intermetallic EuHg$_2$In (space group Fm$\bar{3}$m, #225) was studied in r²SCAN, where its net magnetic moment equals 0.00 μB/formula unit.
Within r²SCAN, intermetallic SmGa$_2$ (space group P6/mmm, #191) (remark: 4f moments left out) is found to have a net magnetic moment of 0.00 μB/formula unit.
Ti2AsTe2 (space group R-3m) was studied in GGA-PBEsol, where its net magnetic moment equals 0.00 μB/formula unit.
D03 Fe$_3$Ni was studied in GGA-PBEsol, where its net magnetic moment equals 8.42 μB/formula unit.
Within r2SCANh, In5 Lu6 O18 Sb1 (space group P1, #1) is found to have a net magnetic moment of 0.00 μB/formula unit.
TaMoO$_4$ (tantalum molybdenum oxide) (space group Cmmm, #65) was studied in r2SCAN+U, where its net magnetic moment equals 0.00 μB/formula unit.
Within GGA-PBE, iron(II) sulfide (space group F$\bar{4}$3m, #216) (remark: another spin order may be lower) is found to have a net magnetic moment of 0.53 μB/formula unit.
Within vdW-DF-cx, intermetallic PdCo$_7$ (space group Fmmm, #69) (remark: another spin order may be lower) is found to have a net magnetic moment of 11.79 μB/formula unit.
Within GGA-PBEsol, brownmillerite dicalcium ferrite (remark: in its own antiferromagnetic order) is found to have a net magnetic moment of 0.00 μB/formula unit.
O2 Te1 U2 (space group I4/mmm, #139) was studied in PBEsol+SOC, where its net magnetic moment equals 5.12 μB/formula unit.
intermetallic Fe$_2$Co$_2$Pd$_5$Au$_3$ (space group Cm, #8) was studied in HISS (remark: another spin order may be lower), where its net magnetic moment equals 12.86 μB/formula unit.
CsCl-type HfCo was studied in GGA-PBE (remark: not the ground state), where its net magnetic moment equals 0.81 μB/formula unit.
KVO3 (space group P21) was studied in r2SCAN+rVV10, where its net magnetic moment equals 0.00 μB/formula unit.
Within optPBE-vdW, Y$_5$IrRhO$_{12}$ (yttrium iridium rhodium oxide) (space group C2, #5) (remark: another spin order may be lower) is found to have a net magnetic moment of 1.04 μB/formula unit.
intermetallic Rh$_4$CoNi$_5$ (space group C2/m, #12) was studied in HSEsol, where its net magnetic moment equals 11.25 μB/formula unit.
intermetallic La$_2$MnIr$_2$ (space group C2/m, #12) was studied in PBEsol+U+SOC, where its net magnetic moment equals 0.00 μB/formula unit.